formula  symmetry  functional  result
LaCo2Si  Cmcm  r2SCAN  interband imaginary permittivity ε″ at 0.5 eV 35; interband imaginary permittivity ε″ at 0.75 eV 31; interband imaginary permittivity ε″ at 1 eV 32; interband imaginary permittivity ε″ at 1.25 eV 31; interband imaginary permittivity ε″ at 1.5 eV 28; interband imaginary permittivity ε″ at 2 eV 21
Hf2Pd  Fd-3m  r2SCAN  interband imaginary permittivity ε″ at 0.5 eV 74; interband imaginary permittivity ε″ at 0.75 eV 42; interband imaginary permittivity ε″ at 1 eV 30; interband imaginary permittivity ε″ at 1.25 eV 27; interband imaginary permittivity ε″ at 1.5 eV 19; interband imaginary permittivity ε″ at 2 eV 18
Ga9Ru5Y2  #139  r2SCAN  interband imaginary permittivity ε″ at 3 eV 13; interband imaginary permittivity ε″ at 5 eV 13
quadruple perovskite Fe4Cu3CaO12  #204  r2SCAN+U  interband imaginary permittivity ε″ at 0.5 eV 14; interband imaginary permittivity ε″ at 0.75 eV 8.3; interband imaginary permittivity ε″ at 1 eV 10; interband imaginary permittivity ε″ at 1.25 eV 11; interband imaginary permittivity ε″ at 1.5 eV 8.2; interband imaginary permittivity ε″ at 2 eV 6.5
Ti2FeGa2  I41/amd  r2SCAN  interband imaginary permittivity ε″ at 3 eV 19; interband imaginary permittivity ε″ at 5 eV 8.6
Ag5Ca3  #189  r2SCAN  interband imaginary permittivity ε″ at 0.5 eV 53; interband imaginary permittivity ε″ at 0.75 eV 19; interband imaginary permittivity ε″ at 1 eV 35; interband imaginary permittivity ε″ at 1.25 eV 23; interband imaginary permittivity ε″ at 1.5 eV 16; interband imaginary permittivity ε″ at 2 eV 6.6
RhFe3Zr2  #194  r2SCAN  interband imaginary permittivity ε″ at 3 eV 18; interband imaginary permittivity ε″ at 5 eV 9.1
CuPd4W  #47  r2SCAN  interband imaginary permittivity ε″ at 0.5 eV 46; interband imaginary permittivity ε″ at 0.75 eV 39; interband imaginary permittivity ε″ at 1 eV 46; interband imaginary permittivity ε″ at 1.25 eV 51; interband imaginary permittivity ε″ at 1.5 eV 40; interband imaginary permittivity ε″ at 2 eV 30
BiRh8La3  #160  r2SCAN  interband imaginary permittivity ε″ at 3 eV 18; interband imaginary permittivity ε″ at 5 eV 9.8
MnPtCr2O8  Cmmm  r2SCAN+U  interband imaginary permittivity ε″ at 3 eV 4.4; interband imaginary permittivity ε″ at 5 eV 7.8
Pd3Ca  #221  r2SCAN  interband imaginary permittivity ε″ at 3 eV 12; interband imaginary permittivity ε″ at 5 eV 5.8
Ca3YRh8  R3m  r2SCAN  interband imaginary permittivity ε″ at 0.5 eV 54; interband imaginary permittivity ε″ at 0.75 eV 45; interband imaginary permittivity ε″ at 1 eV 49; interband imaginary permittivity ε″ at 1.25 eV 60; interband imaginary permittivity ε″ at 1.5 eV 52; interband imaginary permittivity ε″ at 2 eV 19
Al2Au2CaSr  #164  r2SCAN  interband imaginary permittivity ε″ at 0.5 eV 32; interband imaginary permittivity ε″ at 0.75 eV 21; interband imaginary permittivity ε″ at 1 eV 33; interband imaginary permittivity ε″ at 1.25 eV 29; interband imaginary permittivity ε″ at 1.5 eV 25; interband imaginary permittivity ε″ at 2 eV 11
Pd2Mg3Y2  #12  r2SCAN  interband imaginary permittivity ε″ at 3 eV 5.9; interband imaginary permittivity ε″ at 5 eV 6.3
AuPd9Te2  #123  r2SCAN  interband imaginary permittivity ε″ at 3 eV 11; interband imaginary permittivity ε″ at 5 eV 5.2
Zr2TiPtN  P4/mmm  r2SCAN  interband imaginary permittivity ε″ at 3 eV 11; interband imaginary permittivity ε″ at 5 eV 9.2
CaLaPd2Cu2  P-3m1  r2SCAN  interband imaginary permittivity ε″ at 3 eV 12; interband imaginary permittivity ε″ at 5 eV 5.7
Ni2CuGa  P4/mmm  r2SCAN  interband imaginary permittivity ε″ at 0.5 eV 55; interband imaginary permittivity ε″ at 0.75 eV 90; interband imaginary permittivity ε″ at 1 eV 55; interband imaginary permittivity ε″ at 1.25 eV 38; interband imaginary permittivity ε″ at 1.5 eV 27; interband imaginary permittivity ε″ at 2 eV 17
Ga3Se4  #215  r2SCAN+rVV10  interband imaginary permittivity ε″ at 3 eV 2.7; interband imaginary permittivity ε″ at 5 eV 8.5
IrTiGe  #62  r2SCAN  interband imaginary permittivity ε″ at 0.5 eV 20; interband imaginary permittivity ε″ at 0.75 eV 18; interband imaginary permittivity ε″ at 1 eV 28; interband imaginary permittivity ε″ at 1.25 eV 30; interband imaginary permittivity ε″ at 1.5 eV 30; interband imaginary permittivity ε″ at 2 eV 23
La4SnBi2Se  P2/m  r2SCAN+rVV10  interband imaginary permittivity ε″ at 3 eV 11; interband imaginary permittivity ε″ at 5 eV 8.1
AgPdHf  #107  r2SCAN  interband imaginary permittivity ε″ at 0.5 eV 2.0; interband imaginary permittivity ε″ at 0.75 eV 7.2; interband imaginary permittivity ε″ at 1 eV 15; interband imaginary permittivity ε″ at 1.25 eV 19; interband imaginary permittivity ε″ at 1.5 eV 12; interband imaginary permittivity ε″ at 2 eV 14
ZrRhBa2O6  #225  r2SCAN  interband imaginary permittivity ε″ at 3 eV 0.81; interband imaginary permittivity ε″ at 5 eV 7.7
Ir2RhFe  #139  r2SCAN  interband imaginary permittivity ε″ at 3 eV 20; interband imaginary permittivity ε″ at 5 eV 6.2